First-principles data

* Li2CdSiO4 (Pmn21, no. 31): PBEsol volume of the conventional unit cell (Z = 2) 175.3 Å³
* Pt3Tl (Pm-3m, no. 221): r2SCAN conventional cell volume 67.12 Å³, number of atoms in the cell 4
* Ti2AgPdGa2 (P-6m2, no. 187): PBEsol volume of the unit cell (Z = 1) 91.97 Å³, volume per atom 15.33 Å³
* NbRu (R-3m): PBEsol unit cell volume (hexagonal axes, 6 atoms) 92.60 Å³
* Ba2GaTaO6 (P4/mmm, no. 123): PBEsol unit cell volume (Z = 1) 131.2 Å³, volume per atom 13.12 Å³
* MgNiP (P63/mmc): PBEsol volume of the conventional unit cell (Z = 2) 87.91 Å³
* Mo2MnAlGe5 (C2): PBEsol conventional cell volume 256.3 Å³, number of formula units Z 2
* Li2(NH3)Te (C2/m): vdW-DF3-opt2 unit-cell volume (28 atoms) 403.8 Å³, volume per atom 14.42 Å³
* CrFeCoSi (F-43m, no. 216): LDA unit cell volume 166.4 Å³, number of atoms in the cell 16
* TiSi3O8 (P2/m, no. 10): MACE-MPA-0+D3(BJ) (machine-learned potential) volume of the unit cell (Z = 1) 102.1 Å³
* KTP-type thallium titanyl phosphate: r2SCAN conventional cell volume 889.6 Å³, number of atoms in the cell 64
* NiCuGaAl (F-43m): PBEsol cell volume V (Z = 4) 196.3 Å³
* PrThB4C4 (P4/m, no. 83): r2SCAN unit cell volume (10 atoms) 112.1 Å³
* TaNbS5 (Cm, no. 8): PBEsol volume of the conventional unit cell 345.9 Å³, number of formula units Z 2, volume per atom 24.71 Å³
* Hf2CuP (P21/m, no. 11): r2SCAN volume of the conventional unit cell 131.3 Å³, number of atoms in the cell 8
* YNi2Ge (R-3m, no. 166): r2SCAN unit cell volume (hexagonal axes, Z = 3) 197.9 Å³